DFT results

r2SCAN meta-GGA gives Mn3Ni7Ge2 in I4/mmm a closest Mn–Ni contact distance of 2.49 angstrom, a closest Ni–Ge contact distance of 2.51 angstrom and a Ni–Ni nearest-neighbor distance of 2.52 angstrom.

DFT (PBEsol) predicts that GaAl3BAs5 in R3m (-2.25% biaxial strain in the (0001) plane) has a calculated direct band gap of 0.304 eV.

DFT (PBEsol) gives polar orthorhombic ZrO2 (remark: without LO-TO splitting) a highest optical phonon frequency at Γ of 712 1/cm. When ZrO2 (monoclinic, P21/c) is measured, the highest zone-centre phonon is 757 cm⁻¹ (highest Raman-active mode, Raman spectroscopy).

r2SCAN+rVV10 with HSE06 band edges gives I-42d CuInSe2(110) on F-43m InP(110) a valence band lineup (CuInSe2 measured from InP) of 0.226 eV and a conduction band lineup (CuInSe2 measured from InP) of -0.415 eV.

r2SCAN+rVV10 gives Rb2B2Se7 in C2/c an energy above the ground-state hull of 0.0 meV per atom, a cohesion energy of 3.63 eV/atom and a calculated density of 4.10 g cm⁻³.

HSE06, on the structure from r2SCAN+U, of the electrons alone, at long wavelengths predicts that Ca4CrV3O12 in P-1 has a n_HSE06 of 2.456 and a birefringence at the HSE06 level of 0.094.

r2SCAN meta-GGA gives La3RhPd2InSn2 in Amm2 a closest Rh–Sn contact distance of 2.78 angstrom, a closest Rh–In contact distance of 2.88 angstrom, a closest Pd–Sn contact distance of 2.93 angstrom, a closest La–Rh contact distance of 3.01 angstrom and a closest La–Pd contact distance of 3.13 angstrom.

r2SCAN meta-GGA gives PdPt2AgB in P4/mmm a worst-axis ρ_0λ of 58.1 ×10⁻¹⁶ Ω m².

r2SCAN meta-GGA gives Au6In in R-3 a free-carrier plasma energy without interband screening of 8.24 eV, a −Re(ε)/Im(ε) at a wavelength of 633 nm of 2.3, a total solar absorptance of an opaque surface of 20 %, a T_vis of a 10 nm film of 46 %, a spectral width of the hyperbolic regime of 0.00 eV and an average interband ε₂ between 800 and 2500 nm of 17.

r2SCAN meta-GGA predicts that AgSnO(PO4) in C2/c (for T = 300 K) has a median heat-carrier MFP of 6.2 nm, a v_median of heat-carrying phonons of 2.2 km/s and a median phonon lifetime (heat-carrying modes) of 2.8 ps.

r2SCAN meta-GGA predicts that BaAgSn3(101) in I4mm (outermost layer Sn, subsurface Ag and, on the other side, outermost layer Ba, subsurface Sn and Sn) has a mean E_surf of 0.64 J m⁻² and an isotropic part of the mean tensile surface stress of 0.3 N/m.

r2SCAN meta-GGA gives K2CuH2F8 in P2_1/c an elastic stiffness constant C44 of 11.0 GPa, an elastic stiffness constant C55 of 12.9 GPa, an elastic stiffness constant C66 of 15.9 GPa, an elastic stiffness constant C15 of 1.9 GPa, an elastic stiffness constant C25 of 4.3 GPa and an elastic stiffness constant C35 of -4.6 GPa.

r2SCAN meta-GGA gives titanite-type CaSi2O5 (for T = 300 K) a phonon thermal conductivity (κ_ph) of 11 W/m·K, a monoisotopic lattice thermal conductivity of 11 W/m·K, a lattice thermal conductivity including grain-boundary scattering (100 nm grains) of 7.5 W/m·K, a thermal diffusivity α (lattice only) of 4.3 mm²/s, a volumetric specific heat at constant volume of 2.62 MJ/(m³ K) and a heat-capacity-weighted mean anharmonic linewidth relative to frequency (%) of 1.3.

r2SCAN meta-GGA gives ErIrSi3 in I4mm (-0.8% [001] uniaxial strain) a calculated E_gap of 0.00 eV.

r2SCAN meta-GGA predicts that In2GaN3 in P-3m1 (at 10 GPa) (remark: without LO-TO splitting) has a highest optical phonon frequency at Γ of 625 1/cm.

r2SCAN+rVV10 predicts that CdGaICl4 in C2/m has a principal EFG component V_zz at the I site of -47.8 ×10²¹ V/m², an iodine electric field gradient (EFG) asymmetry parameter of 0.19, an unsigned quadrupole coupling constant (QCC) of I of 795 MHz and a highest I NQR frequency of 237 MHz.

HSE06 hybrid DFT predicts that substitutional chromium on the silicon site (Cr_Si) in orthorhombic SiS2 has an acceptor ionization energy (-/0) of 1.60 eV and an acceptor level (-/0) below E_c of 2.24 eV.

r2SCAN meta-GGA gives Co6Ge2B(010) in Amm2 (outermost layer Co, subsurface Ge) an E_surf of 1.40 J m⁻².

r2SCAN meta-GGA gives Ca5CdWO6F6 in P1 a shear modulus G of 47 GPa and a Young's modulus of 123 GPa.

r2SCAN meta-GGA gives ScRh2In in Fm-3m a R at λ = 450 nm of 45 %, a R at λ = 550 nm of 39 %, a R at λ = 633 nm of 54 % and a R at λ = 650 nm of 56 %.

r2SCAN meta-GGA predicts that OsIr2Al2Ge5 in I4/mmm has an energy width of the hyperbolic regime of 0.00 eV, a chroma C* of 5, a perceptual lightness L* of 68, an a* (CIE 1976 L*a*b*) of 4, a b* color value (+ yellow, − blue) of -2 and a lowest of the three principal plasma energies of 2.71 eV.

r2SCAN+rVV10 with HSE06 band edges gives monoclinic TaS3(10-1)/rhombohedral CdCl2(0001) (remark: this method failed a lab check: a barrier's change between two metals on one substrate) a Schottky barrier to the conduction band of 0.95 eV and a Schottky barrier to the valence band of 3.91 eV.

r2SCAN meta-GGA predicts that ScMn2B2 in I4/mmm has a site magnetic moment (max.) of 2.47 μB, a net magnetization of 0.00 T, an abs((N_↑ − N_↓)/(N_↑ + N_↓)) at E_F of 0.00 % and a FM stabilisation energy against the most favourable competing order of -186 meV per magnetic atom.

r2SCAN meta-GGA gives Sc3TaNb2C6 in C2/m an avg. Bader charge (Sc) of 1.72 e, an avg. Bader charge (Ta) of 2.09 e, an avg. Bader charge (Nb) of 1.95 e and an avg. Bader charge (C) of -1.86 e.